Calculated properties

Task: estimate the vdW-DF result for V2Pt2S6TeSe (Cm, No. 8).
Answer: density of states within about 0.4 eV of the Fermi level 0.331 states/eV per atom, spin polarisation near the Fermi level 47.11 % and largest spin moment on one atom 1.098 μB

Task: estimate the r2SCAN+rVV10 result for Fm-3m HfN(100) on Fd-3m Si(111).
Answer: shortest distance across 2.72 Å

Task: estimate the evGW0@r2SCAN result for SrGe2I6 (C2/m, No. 12).
Answer: calculated smallest direct gap 3.607 eV

Q: What does r2SCAN+rVV10 give for Cr2ZrGeS6 (Fdd2)?
A: The shear modulus is 42 GPa and the Young's modulus is 102 GPa.

Task: estimate the DFT (r2SCAN) result for Hf3Ni2Si4 (C2/m, No. 12).
Answer: resistivity times mean free path along worst axis 31.1 ×10⁻¹⁶ Ω m²

Q: What does WC give for NbCoPdSi2 (I-4m2, No. 119)?
A: The calculated band gap is 0.00 eV.

Task: estimate the DFT (r2SCAN) result for ScPd4Pt (Cmmm).
Answer: resistivity times mean free path along worst axis 12.2 ×10⁻¹⁶ Ω m²

Task: estimate the hybrid DFT (HSE06) result for the F(Te) defect in LaSb3Te6 (P21/m, No. 11) (2e Wyckoff site, (x, y, z) = (0.6, 0.25, 0.92)) (remark: further charges may be stable).
Answer: transition level above valence band (+1/-1) 0.47 eV and transition level below conduction band (+1/-1) 0.37 eV

Q: What does DFT (r2SCAN) give for Bi2Cu(SeO3)4 (P21/c, No. 14)?
A: The energy above hull is 0.0 meV/atom, the cohesive energy is 3.76 eV/atom, the density is 5.66 g/cm³ and the formation energy with spin-orbit coupling is -0.927 eV/atom.

Task: estimate the r2SCAN with HSE06 band edges result for the Mg(Cu) defect in Cu3VTe3S (R3m, No. 160) (defect formation energy minimized over growth conditions) (remark: further charges may be stable).
Answer: formation energy with Fermi level at valence band top (charge +1) 1.30 eV and formation energy with Fermi level at valence band top (charge 0) 1.59 eV

Q: What does DFT (r2SCAN) give for Ti3CoPd2 (P4/mmm, No. 123)?
A: The electrons per atom (filled shells, Ti 3d) is 2.9, the band centre from the Fermi level (filled shells, Ti 3d) is -2.13 eV, the electrons per atom (filled shells, Co 3d) is 7.8, the band centre from the Fermi level (filled shells, Co 3d) is -2.83 eV, the electrons per atom (filled shells, Pd 4d) is 9.2 and the band centre from the Fermi level (filled shells, Pd 4d) is -3.96 eV.

Q: What does DFT (r2SCAN) give for BaCu(PO4)F (P212121, No. 19) (600 K)?
A: The lattice thermal conductivity (a) is 0.89 W/(m K), the lattice thermal conductivity (b) is 1.3 W/(m K) and the lattice thermal conductivity (c) is 1.2 W/(m K).

Q: What does DFT (r2SCAN) give for Ca2Pd3Sb (R-3m, No. 166)?
A: The states at the Fermi level per eV per atom of its element (Ca 3d) is 0.36, the states at the Fermi level per eV per atom of its element (Pd 4d) is 0.17, the states at the Fermi level per eV per atom of its element (Sb 5s) is 0.070 and the states at the Fermi level per eV per atom of its element (Sb 5p) is 0.28.

Task: estimate the DFT (r2SCAN) result for ordered Sc3In0.5Al0.5 (P4/mmm, No. 123) (remark: metallic, and in good metals electrons carry most of the heat).
Answer: bulk over shear modulus 1.50, longitudinal sound speed 5.74 km/s, transverse sound speed 3.41 km/s, mean sound speed 3.77 km/s, Debye temperature 397 K and minimum lattice thermal conductivity 0.87 W/(m K)

Task: estimate the r2SCAN+rVV10 result for Sr(H2S)(SH)2 (Pmc21).
Answer: energy of formation -0.76 eV per atom

Q: What does r2SCAN+SOC give for VPtSSe3 (P3m1, No. 156)?
A: The density of states within about 0.2 eV of the Fermi level is 0.454 states/eV per atom, the largest spin moment on one atom is 1.577 μB and the largest orbital moment on one atom, in size is 0.045 μB.

Q: What does GFN1-xTB (tight binding) give for B5N3PAs (Imm2, No. 44)?
A: The transverse speed of sound in a polycrystal is 7.152 km/s and the elastic Debye temperature is 1156 K.

Q: What does Boltzmann equation in r2SCAN+rVV10, with Cd's mass set to 24.3 give for ordered CdTe0.75Se0.25 (Pmm2, No. 25) (temperature: 300, mass of: Cd, mass: 24.3)?
A: The share of the lattice thermal conductivity that is tunnelling between modes at 300 K by the Boltzmann equation in r2SCAN, with one element's mass changed is 1.97 %, the share of the heat-carrying phonons' scattering that is by four-phonon collisions at 300 K by the Boltzmann equation in r2SCAN, with one element's mass changed is 26.6 %, the free path beyond which half of the heat is carried at 300 K by the Boltzmann equation in r2SCAN, with one element's mass changed is 118.2 nm, the lattice thermal conductivity along a at 300 K by the Boltzmann equation in r2SCAN, with one element's mass changed is 5.36 W/(m K), the lattice thermal conductivity along b at 300 K by the Boltzmann equation in r2SCAN, with one element's mass changed is 4.49 W/(m K) and the lattice thermal conductivity along c at 300 K by the Boltzmann equation in r2SCAN, with one element's mass changed is 4.90 W/(m K).

Q: What does DFT (r2SCAN) give for Ca2Pd2Ge (C2/c, No. 15)?
A: The net moment is 0.00 μB per atom.

Q: What does DFT (r2SCAN) give for TiCu3Zn9 (C2/m, No. 12)?
A: The bulk modulus is 111 GPa.

Q: What does r2SCAN+rVV10 give for C12H32Br2NiO4S6 (P-1, No. 2)?
A: The quadrupole coupling size (Br) is 34.5 MHz and the highest NQR line (Br) is 18.4 MHz.

Task: estimate the r2SCAN+rVV10 result for VS2 (P63mc, No. 186).
Answer: net moment 0.00 μB per atom

Q: What does DFT (r2SCAN) give for wurtz-kesterite Li2ZnGeSe4?
A: The net moment is 0.00 μB per atom.

Task: estimate the DFT (r2SCAN) result for AgMg2GaS4 (I-42m).
Answer: volume 22.1 Å³ per atom